Computed values

At the RPA@r2SCAN level, AgMg5 [No. 189] shows a heat of formation of 0.0 eV atom⁻¹.

At the RPA@r2SCAN level, chalcopyrite CuAlS2 [I-42d] shows a heat of formation of -1.1 eV atom⁻¹.

At the r²SCAN level, Ta3SnSi [No. 65] shows a heat of formation of -0.2 eV atom⁻¹.

At the r2SCAN+rVV10 level, YAgSe2 [No. 166] shows a heat of formation of -1.3 eV atom⁻¹.

At the rVV10 level, HfV3S3Se5 [No. 156] shows a heat of formation of -0.9 eV atom⁻¹.

At the r2SCAN+rVV10 level, FeC4PH12Br4 [No. 216] shows a heat of formation of -0.4 eV atom⁻¹.

At the r²SCAN level, K2Hg3F8 [No. 12] shows a heat of formation of -2.0 eV atom⁻¹.

According to r²SCAN, Cs2Pa3OsO12 [No. 166] has a heat of formation of -2.8 eV atom⁻¹.

According to r2SCAN+rVV10, BaIrCu2 [No. 166] has a heat of formation of -0.1 eV atom⁻¹.

At the PBE+D3 level, CdI2-type CoBr2 (remark: D3 may have made this false) shows a heat of formation of -0.3 eV atom⁻¹. Experimentally, it has a formation enthalpy of -0.7632 eV/atom (C6, 298 K).

At the HSE06 level, TiHf2S2Se4 [C2] (remark: doubtful: it includes the strain energy of another functional's geometry) shows a heat of formation of -1.5 eV atom⁻¹.

According to r²SCAN, Y2CoSn4 [No. 38] has a heat of formation of -0.5 eV atom⁻¹.